Crystal & Symmetry & Case & Method & Remark & Result \\
\hline
CsLuSTe & R3m & - & r2SCANh & - & theoretical minimum direct band gap 2.578 eV \\
Sc2S3 & R-3c & under biaxial strain of +1.6% in the (11-20) plane, other dimensions fixed & PBEsol & - & lowest optical phonon frequency at Γ (imaginary shown as negative) 111.3 cm⁻¹; average high-frequency dielectric constant 8.640; long-wavelength refractive index n∞ averaged over polarisation directions 2.939 \\
cubic La2O3 & Ia-3 & holes in the valence band & HSE06 with spin–orbit coupling & - & thermopower S with 1e+18 carriers/cm³ at 600 K 738 uV/K; thermopower S with 1e+19 carriers/cm³ at 600 K 540 uV/K; thermopower S with 1e+20 carriers/cm³ at 600 K 344 uV/K; thermopower S with 1e+21 carriers/cm³ at 600 K 164 uV/K \\
YGa2/AlGaN2(0001) contact & - & - & r2SCAN with HSE06 band edges & this method failed its lab check & n-type SBH 1.76 eV; p-type SBH 2.43 eV \\
SrMgZn & P4/nmm & - & r2SCAN & - & interband imaginary permittivity ε″ at 3 eV 6.0; interband imaginary permittivity ε″ at 5 eV 2.5 \\
Sn(100) [I41/amd] deposited on TlSbTe2(01-12) [R-3m] & - & - & r2SCAN+rVV10 & - & d_min (film–substrate) 2.98 Å; interface dipole barrier -0.252 eV \\
Ni6PdPt & P4/mmm & - & r2SCAN & - & volume magnetization μ0M 0.67 T; spin polarisation at the Fermi level -77 % \\
C10H7BrClNO & P-1 & - & HSE06 & - & theoretical E_gap 3.45 eV \\
MnNi & P4/mmm & - & PBEsol & - & formation energy per atom -0.10 eV atom⁻¹ \\
LiCd3 & P63/mmc & - & r2SCAN & - & N(EF) 0.27 per eV per atom \\
MgRuSn & Imma & - & r2SCAN & - & Re εr at 633 nm wavelength 0.91; imaginary part of the dielectric constant at a wavelength of 633 nm 9.5 \\
Nb6C3N & R3 & - & PBEsol & - & lowest optical phonon frequency at Γ (imaginary shown as negative) 158.6 cm⁻¹; ab-plane electron-phonon resistivity at 300 K 85.26 μΩ-cm; phonon resistivity ρph parallel to c at T = 300 K 53.12 μΩ-cm; electron-phonon coupling parameter 0.911; electron mean free path at 300 K 2.236 nm \\
La4GeSe3 & I4/mmm & - & PBEsol & - & average volume per atom 27.9 Å^3/atom \\
chalcopyrite CuGaS2 & - & Ga_S & r2SCAN with HSE06 band edges & - & 0–0 transition energy for electron capture starting from charge state +1 1.16 eV; lattice reorganization energy λ (e⁻ capture, initial q = +1) 0.19 eV; mean phonon energy ħω for electron capture at q = +1 26 meV; HR factor S, lower limit (e⁻ capture, charge state +1) 7.6; configuration-coordinate crossing-point barrier for electron capture by the +1 charge state 1.21 eV; luminescence band maximum for radiative capture of an electron by the defect with charge +1 0.97 eV \\
MgZn4S5 & P3m1 & Gd_Zn, 1b position, fractional coordinates 1/3, 2/3, 0.1 & r2SCAN with HSE06 band edges & further charges may be stable & 0–0 transition energy for hole capture starting from charge state 0 3.26 eV; reorganisation energy λ for hole capture by a centre of charge 0 0.29 eV; mean energy of the phonons coupled to hole capture by a centre of charge 0 44 meV; HR factor S, lower limit (h⁺ capture, charge state 0) 6.6; crossing-point barrier for nonradiative multiphonon hole capture by the center in charge state 0 7.73 eV; peak photon energy emitted if hole capture by the 0 charge state is radiative 2.98 eV \\
V3Mn4Fe & P4/mmm & - & r2SCAN & - & μ_Fe 3.04 μB \\